First-principles data

When NpPd2Sb (P63/mmc, no. 194) is calculated with r²SCAN+rVV10, the unit cell volume (Z = 2) is 165.9 Å³.

We ran LDA on vacancy-ordered double perovskite Rb2SnCl6 and found that its unit cell volume is 931.2 Å³ and its number of atoms in the cell is 36.

We ran r2SCAN on Al3In (I4/mmm) and found that its unit cell volume is 147.6 Å³ and its number of formula units Z is 2.

We ran vdW-DF2 on U3Si (I4/mcm, no. 140) and found that its unit cell volume (Z = 4) is 352.3 Å³.

We ran r²SCAN+rVV10 on Zr3NbFe8 (P-4m2, no. 115) and found that its unit cell volume (12 atoms) is 173.5 Å³.

When CdHg4S2Se3 (Imm2) is calculated with r2SCAN, the unit cell volume is 559.4 Å³, the number of formula units Z is 2 and the volume per atom is 27.97 Å³.

We ran r2SCAN on RuOsGa2Al2 (P4mm) and found that its unit cell volume is 83.28 Å³ and its number of atoms in the cell is 6.

When MgHfTe3 (R-3, no. 148) is calculated with r²SCAN+rVV10, the unit cell volume (hexagonal axes) is 891.3 Å³ and the number of atoms in the cell is 30.

When CrAu5 (C2/m, no. 12) is calculated with HISS (remark: not the ground state), the unit cell volume is 208.7 Å³ and the number of formula units Z is 2.

When Ge5Sn (I-4m2, no. 119) is calculated with CHGNet 0.3.0 (machine-learned potential) (remark: doubtful: it relaxed to a cell whose proportions differ from the given one's by over 8%), the unit cell volume (Z = 2) is 311.0 Å³.

When Ga4TeSe3 (Cm) is calculated with r²SCAN+rVV10, the unit cell volume (32 atoms) is 834.6 Å³.

We ran HSE06 on scheelite-type ScVO4 (I41/a, no. 88) and found that its unit cell volume is 249.1 Å³ and its number of formula units Z is 4.

When chalcopyrite MgSiN2 (I-42d, no. 122) is calculated with PBEsol, the unit cell volume is 169.8 Å³, the number of atoms in the cell is 16 and the volume per atom is 10.61 Å³.

We ran PET-OMat-S (machine-learned potential) on Ti2Cu3Al (Cmmm, no. 65) and found that its unit cell volume (Z = 2) is 169.5 Å³.

We ran PET-OMat-S (machine-learned potential) on MoWO5 (I4mm, no. 107) and found that its unit cell volume (14 atoms) is 261.6 Å³.

When PHF2 (P212121) is calculated with LDA, the unit cell volume is 173.1 Å³ and the number of atoms in the cell is 16.

We ran PBE on Fe3Co2Pt (P-3m1, no. 164) and found that its unit cell volume (6 atoms) is 74.92 Å³.

When In2GaP3 (Cc) is calculated with MACE-MPA-0 (machine-learned potential), the unit cell volume (24 atoms) is 592.8 Å³.

When SnGeSe4 (C2) is calculated with r²SCANh, the unit cell volume is 362.3 Å³ and the number of formula units Z is 2.

When CoPt (Pm-3m, no. 221) is calculated with PBE, the unit cell volume (Z = 1) is 27.33 Å³.

We ran r2SCAN on InTe-I and found that its unit cell volume is 533.1 Å³ and its number of formula units Z is 8.

When Mn23V2O50 (C2/m, no. 12) is calculated with r²SCAN+U+rVV10, the unit cell volume is 1576 Å³ and the number of formula units Z is 2.

We ran optB86b-vdW on NiAs-type IrSn and found that its unit cell volume is 78.40 Å³ and its number of formula units Z is 2.

We ran r2SCAN on Ni7Pd3Au2 (P-1, no. 2) and found that its unit cell volume (24 atoms) is 313.2 Å³ and its volume per atom is 13.05 Å³.

When Zr3NbMg2C2 (P-6m2, no. 187) is calculated with r2SCAN, the unit cell volume (Z = 2) is 292.4 Å³.

We ran PBEsol on Ba2MgSeO6 (Fm-3m, no. 225) and found that its unit cell volume (40 atoms) is 498.7 Å³.

When TiNb (Pmmn) is calculated with PBEsol, the unit cell volume (8 atoms) is 135.9 Å³.

We ran r²SCAN+rVV10 on Rb5Br4F (I4) and found that its unit cell volume is 729.2 Å³, its number of atoms in the cell is 20 and its volume per atom is 36.46 Å³.

When ordered In0.2Ga0.8Sb (Cm, no. 8) is calculated with PET-OMat-S (machine-learned potential), the unit cell volume (20 atoms) is 626.4 Å³ and the volume per atom is 31.32 Å³.

We ran r2SCAN on Th3MnSi5 (P-62m, no. 189) and found that its unit cell volume is 185.8 Å³, its number of atoms in the cell is 9 and its volume per atom is 20.64 Å³.

We ran PET-OMat-S (machine-learned potential) on Mn (Im-3m, no. 229) (remark: not the ground state) and found that its unit cell volume (2 atoms) is 22.61 Å³.

We ran vdW-DF-cx on OF2 (Pnma) and found that its unit cell volume is 183.7 Å³ and its number of atoms in the cell is 12.